tantalum vanadium gallium carbide (TaV$_{3}$Ga$_{2}$C$_{2}$) [P3m1] by PBEsol => unit cell volume (8 atoms) 97.97 Å³, volume per atom 12.25 Å³
rubidium silver antimonide (Rb$_{3}$Ag$_{3}$Sb$_{2}$) [R-3m] by r2SCAN => unit cell volume (hexagonal axes) 815.8 Å³, number of formula units Z 3
Y-Ag-In compound YAgIn$_{2}$ [Cmcm] by r2SCAN => unit cell volume 371.2 Å³, number of atoms in the cell 16
LiCuSi4P6 [Cm] by r2SCAN => unit cell volume (24 atoms) 439.5 Å³, volume per atom 18.31 Å³